{"formula": "Ga2Mg2S3Te2", "sg": "P-3m1", "case": "with the lattice vectors of Mg2Al2S3Te2", "xc": "r²SCAN+D3(BJ)", "calculated minimum direct band gap [eV]": 2.339}
{"formula": "Bi2GeTe4", "sg": "R-3m", "case": "(10-10)-plane biaxial strain: +2%, cell clamped out of plane", "xc": "TASK", "calculated minimum direct band gap [eV]": 1.321, "lab value": "unstrained Bi2GeTe4 (R-3m): optical gap 0.23 eV (298 K)"}
{"formula": "8H-silicon carbide", "case": "4 GPa", "xc": "DFT-PBEsol", "calculated minimum direct band gap [eV]": 2.751, "lab value": "SiC (3C, F-43m) at ambient pressure: smallest direct gap 6.0 eV (298 K)"}
{"formula": "rocksaline MgMoN2", "xc": "DFT (LDA)", "calculated minimum direct band gap [eV]": 1.611}